{"formula": "PtHoSb", "sg": "No. 216", "xc": "r2SCAN shifted to the HSE06 gap", "remark": "4f levels left out", "static refractive index n(0)": 4.01, "electronic dielectric constant": 16.1, "589 nm refractive index": 4.77, "energy at which direct absorption first reaches 1 per micrometre [eV]": 0.79, "theoretical absorption onset energy minus bandgap [eV]": 0.06, "energy at which direct absorption first reaches 10 per micrometre [eV]": 1.56}
{"formula": "AmPtBa2O6", "sg": "No. 12", "xc": "r2SCAN shifted to the HSE06 gap", "static refractive index n(0)": 2.41, "electronic dielectric constant": 5.79, "589 nm refractive index": 2.74, "long-wavelength birefringence": 0.043, "birefringence (λ = 589 nm)": 0.162, "energy at which direct absorption first reaches 1 per micrometre [eV]": 2.18}
{"formula": "NaTlCo2Cl8", "sg": "P-1", "xc": "r2SCAN+U+rVV10 shifted to the HSE06 gap", "static refractive index n(0)": 1.95, "electronic dielectric constant": 3.80, "589 nm refractive index": 2.13, "long-wavelength birefringence": 0.015, "birefringence (λ = 589 nm)": 0.054, "energy at which direct absorption first reaches 1 per micrometre [eV]": 2.37}
{"formula": "Gd3OSF5", "sg": "No. 6", "xc": "r2SCAN shifted to the HSE06 gap", "static refractive index n(0)": 1.88, "electronic dielectric constant": 3.55, "589 nm refractive index": 1.92, "long-wavelength birefringence": 0.069, "birefringence (λ = 589 nm)": 0.079, "Abbe value": 39}
{"formula": "K2HgBr4", "sg": "Pbam", "xc": "r2SCAN+rVV10 shifted to the HSE06 gap", "static refractive index n(0)": 1.86, "electronic dielectric constant": 3.45, "589 nm refractive index": 1.93, "long-wavelength birefringence": 0.091, "birefringence (λ = 589 nm)": 0.109, "Abbe value": 16}
{"formula": "Nb2NiO6", "sg": "No. 1", "xc": "r2SCAN+U shifted to the HSE06 gap", "static refractive index n(0)": 2.31, "electronic dielectric constant": 5.33, "589 nm refractive index": 2.40, "long-wavelength birefringence": 0.271, "birefringence (λ = 589 nm)": 0.314, "Abbe value": 19}
{"formula": "C8H24InPSi2", "sg": "No. 2", "xc": "r2SCAN+rVV10 shifted to the HSE06 gap", "static refractive index n(0)": 1.73, "electronic dielectric constant": 2.99, "589 nm refractive index": 1.76, "long-wavelength birefringence": 0.013, "birefringence (λ = 589 nm)": 0.014, "Abbe value": 30}
{"formula": "NaCm(CO3)2", "sg": "No. 26", "xc": "r2SCAN shifted to the HSE06 gap", "static refractive index n(0)": 1.70, "electronic dielectric constant": 2.89, "589 nm refractive index": 1.72, "long-wavelength birefringence": 0.124, "birefringence (λ = 589 nm)": 0.130, "Abbe value": 67}
{"formula": "TlCs3Br4", "sg": "No. 13", "xc": "r2SCAN+rVV10 shifted to the HSE06 gap", "static refractive index n(0)": 1.74, "electronic dielectric constant": 3.03, "589 nm refractive index": 1.78, "long-wavelength birefringence": 0.006, "birefringence (λ = 589 nm)": 0.007, "Abbe value": 26}
{"formula": "C14H28Li4O20", "sg": "No. 2", "xc": "r2SCAN+rVV10 shifted to the HSE06 gap", "static refractive index n(0)": 1.66, "electronic dielectric constant": 2.76, "589 nm refractive index": 1.71, "long-wavelength birefringence": 0.220, "birefringence (λ = 589 nm)": 0.268, "Abbe value": 17}
{"formula": "K2CeYSe4", "sg": "P2/m", "xc": "r2SCAN+rVV10 shifted to the HSE06 gap", "static refractive index n(0)": 2.09, "electronic dielectric constant": 4.36, "589 nm refractive index": 2.16, "long-wavelength birefringence": 0.101, "birefringence (λ = 589 nm)": 0.120, "Abbe value": 21}
{"formula": "Zn3(PO4)2·H2O", "sg": "No. 14", "xc": "r2SCAN shifted to the HSE06 gap", "static refractive index n(0)": 1.63, "electronic dielectric constant": 2.66, "589 nm refractive index": 1.64, "long-wavelength birefringence": 0.014, "birefringence (λ = 589 nm)": 0.014, "Abbe value": 71}